Calculated properties

At the PBE level, rutile ruthenia shows a unit cell volume (6 atoms) of 63.72 Å³ and a volume per atom of 10.62 Å³.

According to PBEsol, SiBi3O7 [C2221] has a unit cell volume of 577.3 Å³ and a number of formula units Z of 4.

At the PET-OMat-S (machine-learned potential) level, ScGaN2 [Pmn21] shows a unit cell volume of 104.6 Å³ and a number of formula units Z of 2.

At the optPBE-vdW level, Ga5N3P2 [R-3m] shows a unit cell volume (hexagonal axes) of 382.8 Å³ and a number of atoms in the cell of 30.

At the PBEsol level, SnSi3Se8 [P-4] shows a unit cell volume of 322.2 Å³ and a number of formula units Z of 1.

At the PBEsol level, TiSn3S8 [R-3m] shows a unit cell volume (hexagonal axes) of 799.9 Å³ and a number of formula units Z of 3.

At the PBE level, Al4As3Sb [Pmm2] shows a unit cell volume of 200.8 Å³, a number of formula units Z of 1 and a volume per atom of 25.10 Å³.

At the vdW-DF-cx level, lanthanum oxide iodide [P4/nmm] shows a unit cell volume of 153.7 Å³, a number of atoms in the cell of 6 and a volume per atom of 25.61 Å³.

At the PBEsol level, Ti3SiO8 [P2/m] shows a unit cell volume (Z = 1) of 116.8 Å³.

According to r2SCAN+rVV10, La4S2Br3 [P-3m1] has a unit cell volume (9 atoms) of 258.9 Å³ and a volume per atom of 28.77 Å³.

At the PBE level, PbGeTeS [Pmn21] shows a unit cell volume (Z = 2) of 223.9 Å³ and a volume per atom of 27.99 Å³.

According to PET-MAD-S 1.6 (machine-learned potential), Sc3In [Pm-3m] has a unit cell volume (4 atoms) of 92.90 Å³ and a volume per atom of 23.23 Å³.

According to r²SCAN, bixbyite-type Zr2ON2 [Ibca] has a unit cell volume (Z = 16) of 1042 Å³ and a volume per atom of 13.03 Å³.

According to HSE06, W6IrAl [Pm-3] has a unit cell volume (Z = 1) of 122.8 Å³ and a volume per atom of 15.35 Å³.

According to r2SCAN+rVV10, BaInGe5 [Cmc21] has a unit cell volume (Z = 4) of 674.5 Å³ and a volume per atom of 24.09 Å³.

According to r2SCAN+rVV10, Fe4GaS8 [F-43m] has a unit cell volume of 863.7 Å³ and a number of atoms in the cell of 52.

According to r2SCAN+rVV10, GeBi2S4 [R-3m] has a unit cell volume (hexagonal axes) of 509.9 Å³, a number of formula units Z of 3 and a volume per atom of 24.28 Å³.

At the PET-OMAD-S (machine-learned potential) level, Hf3ZrTa2N6 [C2] shows a unit cell volume (24 atoms) of 265.5 Å³.

At the r²SCAN level, Ca8N2Sb2TeSe [Amm2] shows a unit cell volume of 711.8 Å³, a number of atoms in the cell of 28 and a volume per atom of 25.42 Å³.

According to r²SCAN, Ag3HgRu4O12 [R3m] has a unit cell volume (hexagonal axes) of 778.2 Å³ and a number of formula units Z of 3.

According to PET-OMat-S (machine-learned potential), rhodochrosite (manganous carbonate) [R-3c] (remark: not the ground state) has a unit cell volume (hexagonal axes) of 323.1 Å³ and a number of formula units Z of 6.

At the LDA level, CdPbPAs [I212121] shows a unit cell volume (Z = 4) of 433.7 Å³.

According to OFR2, Sr4Se3S [Pm-3m] has a unit cell volume of 232.7 Å³, a number of atoms in the cell of 8 and a volume per atom of 29.08 Å³.

At the r²SCAN level, MgBeO2 [I-42d] shows a unit cell volume of 144.5 Å³ and a number of atoms in the cell of 16.